ScHf2N3 (P-3m1)
functional: DFT (r2SCAN)
optical absorption per unit volume of a small spherical particle in water between 400 and 700 nm: 58 μm²/μm³
optical absorption per unit volume of a small spherical particle in water between 700 and 1350 nm: 1.3 μm²/μm³

Nb2NiGe2 (C2/m)
functional: DFT (r2SCAN)
optical absorption per unit volume of a small spherical particle in water between 400 and 700 nm: 12 μm²/μm³
optical absorption per unit volume of a small spherical particle in water between 700 and 1350 nm: 4.5 μm²/μm³

ZrSb2 (I4/mcm)
functional: DFT (r2SCAN)
optical absorption per unit volume of a small spherical particle in water between 400 and 700 nm: 9.1 μm²/μm³
optical absorption per unit volume of a small spherical particle in water between 700 and 1350 nm: 2.4 μm²/μm³

TaVMo3 (Cmcm)
functional: DFT (r2SCAN)
optical absorption per unit volume of a small spherical particle in water between 400 and 700 nm: 10 μm²/μm³
optical absorption per unit volume of a small spherical particle in water between 700 and 1350 nm: 3.8 μm²/μm³

HfZr2Au6 (C2/m)
functional: DFT (r2SCAN)
optical absorption per unit volume of a small spherical particle in water between 400 and 700 nm: 14 μm²/μm³
optical absorption per unit volume of a small spherical particle in water between 700 and 1350 nm: 5.5 μm²/μm³

Sc2Ru12P7 (P-6)
functional: DFT (r2SCAN)
optical absorption per unit volume of a small spherical particle in water between 400 and 700 nm: 11 μm²/μm³
optical absorption per unit volume of a small spherical particle in water between 700 and 1350 nm: 3.6 μm²/μm³

Mg4In2Bi (Cmcm)
functional: DFT (r2SCAN)
optical absorption per unit volume of a small spherical particle in water between 400 and 700 nm: 9.5 μm²/μm³
optical absorption per unit volume of a small spherical particle in water between 700 and 1350 nm: 2.9 μm²/μm³

MgAg5In2 (I4/mmm)
functional: DFT (r2SCAN)
optical absorption per unit volume of a small spherical particle in water between 400 and 700 nm: 18 μm²/μm³
optical absorption per unit volume of a small spherical particle in water between 700 and 1350 nm: 2.0 μm²/μm³

Ca2HfRh5Si2 (P4/mbm)
functional: DFT (r2SCAN)
optical absorption per unit volume of a small spherical particle in water between 400 and 700 nm: 20 μm²/μm³
optical absorption per unit volume of a small spherical particle in water between 700 and 1350 nm: 6.7 μm²/μm³

Sr3In2Sn3 (Cmcm)
functional: DFT (r2SCAN)
optical absorption per unit volume of a small spherical particle in water between 400 and 700 nm: 13 μm²/μm³
optical absorption per unit volume of a small spherical particle in water between 700 and 1350 nm: 5.0 μm²/μm³

Ta2NbBe9 (R-3m)
functional: DFT (r2SCAN)
optical absorption per unit volume of a small spherical particle in water between 400 and 700 nm: 13 μm²/μm³
optical absorption per unit volume of a small spherical particle in water between 700 and 1350 nm: 4.9 μm²/μm³

Mo3Te2S4 (P3m1)
functional: r²SCAN+rVV10
optical absorption per unit volume of a small spherical particle in water between 400 and 700 nm: 6.3 μm²/μm³
optical absorption per unit volume of a small spherical particle in water between 700 and 1350 nm: 1.3 μm²/μm³

Rh2VAl (I4/mmm)
functional: DFT (r2SCAN)
optical absorption per unit volume of a small spherical particle in water between 400 and 700 nm: 10 μm²/μm³
optical absorption per unit volume of a small spherical particle in water between 700 and 1350 nm: 4.8 μm²/μm³

SrIrAlSi2 (I-4m2)
functional: DFT (r2SCAN)
optical absorption per unit volume of a small spherical particle in water between 400 and 700 nm: 15 μm²/μm³
optical absorption per unit volume of a small spherical particle in water between 700 and 1350 nm: 5.9 μm²/μm³

NbNi2S3 (P21/m)
functional: r²SCAN+rVV10
optical absorption per unit volume of a small spherical particle in water between 400 and 700 nm: 11 μm²/μm³
optical absorption per unit volume of a small spherical particle in water between 700 and 1350 nm: 5.6 μm²/μm³

Y3Zn3Al (C2/m)
functional: DFT (r2SCAN)
optical absorption per unit volume of a small spherical particle in water between 400 and 700 nm: 26 μm²/μm³
optical absorption per unit volume of a small spherical particle in water between 700 and 1350 nm: 6.0 μm²/μm³

MgNiZn (I4mm)
functional: DFT (r2SCAN)
optical absorption per unit volume of a small spherical particle in water between 400 and 700 nm: 15 μm²/μm³
optical absorption per unit volume of a small spherical particle in water between 700 and 1350 nm: 6.7 μm²/μm³

Ca5Ir2Zn5 (C2/m)
functional: DFT (r2SCAN)
optical absorption per unit volume of a small spherical particle in water between 400 and 700 nm: 24 μm²/μm³
optical absorption per unit volume of a small spherical particle in water between 700 and 1350 nm: 7.7 μm²/μm³

SrGaBi (Pnma)
functional: r²SCAN+rVV10
optical absorption per unit volume of a small spherical particle in water between 400 and 700 nm: 13 μm²/μm³
optical absorption per unit volume of a small spherical particle in water between 700 and 1350 nm: 5.0 μm²/μm³

Y4RuAl (C2/c)
functional: DFT (r2SCAN)
optical absorption per unit volume of a small spherical particle in water between 400 and 700 nm: 18 μm²/μm³
optical absorption per unit volume of a small spherical particle in water between 700 and 1350 nm: 6.6 μm²/μm³

Mg2AgGa2 (P4/mbm)
functional: DFT (r2SCAN)
optical absorption per unit volume of a small spherical particle in water between 400 and 700 nm: 11 μm²/μm³
optical absorption per unit volume of a small spherical particle in water between 700 and 1350 nm: 3.3 μm²/μm³

SrIr2 (P63/mmc)
functional: DFT (r2SCAN)
optical absorption per unit volume of a small spherical particle in water between 400 and 700 nm: 14 μm²/μm³
optical absorption per unit volume of a small spherical particle in water between 700 and 1350 nm: 3.8 μm²/μm³

LaYCuAg (F-43m)
functional: DFT (r2SCAN)
optical absorption per unit volume of a small spherical particle in water between 400 and 700 nm: 25 μm²/μm³
optical absorption per unit volume of a small spherical particle in water between 700 and 1350 nm: 7.5 μm²/μm³

V3Fe5 (Im-3m)
functional: DFT (r2SCAN)
optical absorption per unit volume of a small spherical particle in water between 400 and 700 nm: 10 μm²/μm³
optical absorption per unit volume of a small spherical particle in water between 700 and 1350 nm: 4.4 μm²/μm³